We ran DFT (r2SCAN) on amorphous SiO₂/largely crystalline HfO₂ with a mixed oxide layer of 75% Dy and 25% Al (remark: a learned potential made the glass) and found that its ΔV_th is -0.287 V, its increase in stack thickness is 2.371 Å and its energy difference ΔE per cation relative to the parent oxide crystal is 0.004 eV.
When LaHO in P4/nmm is calculated with DFT (r2SCAN), the vib. free energy (50 K) is 83 meV per atom, the vib. free energy (100 K) is 81 meV per atom, the vib. free energy (200 K) is 71 meV per atom, the vib. free energy (298 K) is 55 meV per atom, the vib. free energy (600 K) is -28 meV per atom and the vib. free energy (1000 K) is -190 meV per atom.